DFT results

crystal  symmetry  theory  remark  result
Ge2SSe  P4/mmm  DFT-LDA  -  unit-cell volume (4 atoms) 79.59 Å³
TiNb2Al9  Fmmm  optPBE-vdW  -  unit-cell volume 772.8 Å³; number of atoms in the cell 48; volume per atom 16.10 Å³
Hg2TaOF5  P-1  r²SCAN+D4  -  unit-cell volume 306.5 Å³; number of formula units Z 2
MoCoSi  F-43m  PET-OMat-S (machine-learned potential)  -  unit-cell volume 170.6 Å³; number of formula units Z 4; volume per atom 14.22 Å³
Ca4SnBiH  Cmcm  r²SCAN+rVV10  -  unit-cell volume (28 atoms) 762.4 Å³; volume per atom 27.23 Å³
LaCo2Ga5  Immm  hybrid DFT (HSE06)  -  unit-cell volume (Z = 2) 268.5 Å³
YRhTe  F-43m  PET-OMAD-S (machine-learned potential)  -  unit-cell volume (Z = 4) 267.7 Å³
diamond cubic tin  -  LAK  -  unit-cell volume (8 atoms) 304.3 Å³
BaRh2Cu3  P6/mmm  DFT (r2SCAN)  doubtful  unit-cell volume (6 atoms) 99.96 Å³; volume per atom 16.66 Å³
Sc2AlN3  C2/m  hybrid DFT (HSE06)  -  unit-cell volume 248.4 Å³; number of formula units Z 4; volume per atom 10.35 Å³
BaMg2Sb2  C2/c  DFT (PBEsol)  -  unit-cell volume 617.4 Å³; number of atoms in the cell 20
Sc2AlGa3N6  P2/m  DFT (PBEsol)  -  unit-cell volume (12 atoms) 118.8 Å³; volume per atom 9.903 Å³
TiNiGe  Pnma  DFT (PBE)  -  unit-cell volume 167.8 Å³; number of formula units Z 4; volume per atom 13.98 Å³
Mg3Sc3Au2  P-62m  MS-PBEl  -  unit-cell volume (Z = 1) 174.3 Å³; volume per atom 21.79 Å³
LaRhSn2  Cmcm  DFT (r2SCAN)  -  unit-cell volume 398.5 Å³; number of formula units Z 4; volume per atom 24.91 Å³
Co2NiCu  R-3m  DFT (r2SCAN)  -  unit-cell volume (hexagonal axes, Z = 3) 130.8 Å³
CsTaAs2O6  Cm  DFT (r2SCAN)  -  unit-cell volume 1450 Å³; number of atoms in the cell 80; volume per atom 18.12 Å³
GeHfSn4N8  Pm  PET-OMat-S+D3(BJ) (machine-learned potential)  -  unit-cell volume (Z = 1) 222.7 Å³; volume per atom 15.90 Å³
tungsten trioxide  P4/nmm  DFT-LDA  -  unit-cell volume (8 atoms) 109.1 Å³
W3P  Pm-3n  r²SCAN+SOC  -  unit-cell volume 117.3 Å³; number of formula units Z 2
Zr3VN4  Pm-3m  DFT (r2SCAN)  not the ground state  unit-cell volume (Z = 1) 92.73 Å³; volume per atom 11.59 Å³
ditungsten nitride  R-3m  DFT-LDA  -  unit-cell volume (hexagonal axes) 105.6 Å³; number of atoms in the cell 9
Fr2NaAcCl6  R-3  hybrid DFT (HSE06)  -  unit-cell volume (hexagonal axes, Z = 3) 1083 Å³
Zn4In2Ga5  P-1  DFT (r2SCAN)  -  unit-cell volume (11 atoms) 207.0 Å³; volume per atom 18.82 Å³
NaInF4  R-3m  PBEsol+D3(BJ)  -  unit-cell volume (hexagonal axes) 224.0 Å³; number of atoms in the cell 18
Sr2PbGeO6  Fm-3m  DFT-LDA  -  unit-cell volume (40 atoms) 511.5 Å³
GeSiO4  Cmmm  SevenNet-0 (machine-learned potential)  -  unit-cell volume (12 atoms) 106.4 Å³
Hf2Pt2In  P42/mnm  DFT (r2SCAN)  -  unit-cell volume 381.0 Å³; number of atoms in the cell 20
CaZn  Pm-3m  DFT (PBEsol)  -  unit-cell volume 47.15 Å³; number of atoms in the cell 2
WPt2  I4/mmm  DFT (PBEsol)  -  unit-cell volume 91.70 Å³; number of atoms in the cell 6
Cu4InAu3Sn4  P4mm  PET-OMAD-S (machine-learned potential)  -  unit-cell volume 220.4 Å³; number of formula units Z 1
Au7Ge  Fm-3m  PET-OMat-S (machine-learned potential)  -  unit-cell volume (Z = 4) 578.7 Å³; volume per atom 18.09 Å³